hexagonal AuCsCl2 (space group P6_3/mmc, #194) | r2SCAN+rVV10 | mean Cs Bader volume: 38.8 Å³ | mean Au Bader volume: 36.5 Å³ | mean Cl Bader volume: 33.7 Å³
Ca2NbWN5 (space group Cmc21) | r2SCAN | mean Ca Bader volume: 12.1 Å³ | mean Nb Bader volume: 10.8 Å³ | mean W Bader volume: 11.2 Å³ | mean N Bader volume: 15.3 Å³
monoclinic erbium oxyhydroxide | r2SCAN | mean Er Bader volume: 12.6 Å³ | mean O Bader volume: 13.7 Å³ | mean H Bader volume: 2.4 Å³
hexagonal potassium disulfide (space group P6_3/mmc, #194) | r2SCAN+rVV10 | mean K Bader volume: 22.1 Å³ | mean S Bader volume: 35.6 Å³
orthorhombic strontium stannate (space group Imma, #74) | r2SCAN | mean Sr Bader volume: 16.1 Å³ | mean Sn Bader volume: 9.5 Å³ | mean O Bader volume: 13.6 Å³
triclinic Co2Fe3VP6O24 (space group P1, #1) | r2SCAN+U | mean Co Bader volume: 10.6 Å³ | mean Fe Bader volume: 7.4 Å³ | mean V Bader volume: 6.3 Å³ | mean P Bader volume: 2.8 Å³ | mean O Bader volume: 15.0 Å³
monoclinic ordered Zr0.6Ti0.4 (space group C2/c, #15) | r2SCAN | mean Zr Bader volume: 22.3 Å³ | mean Ti Bader volume: 19.1 Å³
CdAm6Si2S14 (space group P3) | r2SCAN | mean Cd Bader volume: 15.5 Å³ | mean Am Bader volume: 19.9 Å³ | mean Si Bader volume: 5.3 Å³ | mean S Bader volume: 25.8 Å³
tetragonal AlInZnS4 (space group I-4, #82) | r2SCAN | mean Zn Bader volume: 13.3 Å³ | mean In Bader volume: 18.6 Å³ | mean Al Bader volume: 5.2 Å³ | mean S Bader volume: 30.5 Å³
Mg2Pb (space group Pnma) | r2SCAN | mean Mg Bader volume: 8.8 Å³ | mean Pb Bader volume: 56.6 Å³
rhombohedral Pb3GeBr8 (space group R-3m, #166) | r2SCAN+rVV10 | mean Pb Bader volume: 24.9 Å³ | mean Ge Bader volume: 19.0 Å³ | mean Br Bader volume: 38.2 Å³
rhombohedral CrV3Ti2 (space group R-3m, #166) | r2SCAN | mean Ti Bader volume: 11.9 Å³ | mean V Bader volume: 15.6 Å³ | mean Cr Bader volume: 17.8 Å³
orthorhombic Al3Gd2Ge4 (space group Cmce, #64) | r2SCAN | mean Gd Bader volume: 18.0 Å³ | mean Al Bader volume: 9.6 Å³ | mean Ge Bader volume: 27.5 Å³
rhombohedral RuIn3Na4O8 (space group R-3m, #166) | r2SCAN | mean Na Bader volume: 7.9 Å³ | mean In Bader volume: 11.8 Å³ | mean Ru Bader volume: 12.8 Å³ | mean O Bader volume: 14.1 Å³
BaSrIrO4 (space group I4mm) | r2SCAN | mean Ba Bader volume: 22.1 Å³ | mean Sr Bader volume: 16.7 Å³ | mean Ir Bader volume: 11.7 Å³ | mean O Bader volume: 12.9 Å³
monoclinic ThSc2Cs3Te6 (space group C2/m, #12) | r2SCAN+rVV10 | mean Cs Bader volume: 38.9 Å³ | mean Sc Bader volume: 12.6 Å³ | mean Th Bader volume: 24.5 Å³ | mean Te Bader volume: 46.3 Å³